Calculated properties

Sc2TaNbO8 [I-4] was studied in DFT-PBEsol, where its mean electron effective mass equals 2.56 electron masses.

BaSi(AsO4)2 [C2/m, #12] was studied in DFT (r2SCAN), where its mean electron effective mass equals 0.49 electron masses.

YAu3S3 [R-3, #148] was studied in r²SCAN+rVV10, where its volume equals 24 Å³ per atom.

Within DFT (r2SCAN), In2TeO6 [Pnnm, #58] is found to have a volume of 13 Å³ per atom.

La3LuSc2O9 [P3m1, #156] (-3% biaxial strain parallel to (0001)) was studied in B3PW91, where its calculated band gap equals 4.9 eV.

CaLaAgGa [F-43m] was studied in DFT (r2SCAN), where its shear modulus equals 21.7 GPa, its Young's modulus equals 57.0 GPa, its Poisson ratio equals 0.31, its density equals 5.67 g/cm³, its hydrostatic bulk modulus equals 50.7 GPa and its universal anisotropy index equals 1.2.

Within the study of adsorption in HSE06 (starting from r²SCAN's structures), a FeB2(010) slab [Pnma, #62] is found to have an adsorption energy of O by HSE06 of -0.74 eV, an adsorption energy of S by HSE06 of -2.05 eV and an adsorption energy of O less that of S by HSE06 of 1.317 eV.

Tl2TbTmS4 [P2/m, #10] was studied in r²SCAN+rVV10 shifted to the HSE06 gap (remark: 4f levels left out), where its calculated onset above band gap equals 1.38 eV, its onset of direct absorption at 10 per μm equals 3.72 eV, its direct absorption at 589 nm equals 0.00 per μm and its efficiency of an ideal solar cell 0.5 μm thick by direct absorption equals 1.5 %.

Within DFT (r2SCAN), MoNiB [Pnma] is found to have a unscreened plasma energy of free electrons of 3.12 eV, a lowest plasmon of 23.80 eV, a sunlight absorbed by an opaque piece of 41 %, a daylight through a 10 nm film of 15 %, a width of hyperbolic range of 0.00 eV and a mean interband ε2 from 800 to 2500 nm of 38.

Within HSE06 with spin–orbit coupling, electrons in PbZrO3 [Amm2, #38] is found to have a highest power factor over relaxation time (300 K) of 5.3 ×10¹⁰ W/(m K² s), a highest power factor over relaxation time (600 K) of 14 ×10¹⁰ W/(m K² s) and a highest power factor over relaxation time (900 K) of 25 ×10¹⁰ W/(m K² s).

Within r²SCAN+rVV10, CaMnSe2 [P3m1, #156] is found to have a largest atomic moment of 4.21 μB, a magnetisation of 0.00 T and a lead of parallel spins over the best other order of -55 meV per magnetic atom.

Within PET-OMAD-S (machine-learned potential), CaGa2Sn [Pnma, #62] is found to have a bulk modulus of 40 GPa.

BaCoIrAs2 [I-4m2, #119] was studied in DFT (r2SCAN), where its states at the Fermi level equals 0.54 per eV per atom.

Within r²SCAN with spin–orbit coupling, VCoNi6 [Amm2, #38] is found to have a spin magnetisation of 0.43 T.

Mg3RhIn3Ge2 [P-62m] was studied in DFT (r2SCAN), where its plasma frequency equals 4.96 eV, its rms Fermi velocity equals 8.11 ×10⁵ m/s, its resistivity times mean free path equals 17.1 ×10⁻¹⁶ Ω m², its lowest plasma frequency equals 4.11 eV, its highest plasma frequency equals 6.32 eV and its resistivity times mean free path along best axis equals 11.5 ×10⁻¹⁶ Ω m².

Within DFT (r2SCAN), TlAsS2O8 [R-3] is found to have an energy above hull of 45 meV/atom, a cohesive energy of 4.06 eV/atom, a density of 4.51 g/cm³ and a formation energy with spin-orbit coupling of -1.248 eV/atom.

Sc6IrSb2 [P-62m] was studied in DFT (r2SCAN), where its elastic constant (C11) equals 128 GPa, its elastic constant (C12) equals 75.0 GPa, its elastic constant (C13) equals 57.0 GPa, its elastic constant (C33) equals 119 GPa and its elastic constant (C44) equals 55.2 GPa.

Within r²SCAN+rVV10 with HSE06 band edges, CaO(100) contacted by ThN(100), coincidence cell 2 (remark: this method failed a lab check: a barrier's change between two metals on one substrate) is found to have an electron barrier of 0.999 eV and a hole barrier of 4.31 eV.

Within r²SCAN+rVV10, GaS [R3m, #160] (for T = 300 K) is found to have a median free path (heat carriers) of 120 nm, a median speed (heat carriers) of 2.6 km/s and a median lifetime (heat carriers) of 41 ps.

Mg3LaZr2 [P4/mmm, #123] was studied in mBEEF, where its volume equals 24 Å³ per atom.

Within DFT (r2SCAN), Sr2MgPt4Ge3 [P-4m2, #115] is found to have an elastic constant (C11) of 135 GPa, an elastic constant (C12) of 69.1 GPa, an elastic constant (C13) of 96.4 GPa, an elastic constant (C33) of 141 GPa, an elastic constant (C44) of 39.3 GPa and an elastic constant (C66) of 7.0 GPa.

AlGaAs2(112) [zincblende (110)] on an InGaAs2(100) [zincblende (110)] substrate, coincidence cell 4 was studied in hybrid DFT (HSE06) (remark: not checked against measurements), where its valence offset (film less substrate) equals -0.45 eV and its conduction offset (film less substrate) equals 0.73 eV.

Within DFT (r2SCAN), SrPdP [I4_1md, #109] (-0.5% axial strain in the [100] direction) is found to have a volume of 22 Å³ per atom.

Within DFT (r2SCAN), Sc6MnBi2 [P-62m, #189] is found to have a log moment slope with log volume of 1.02.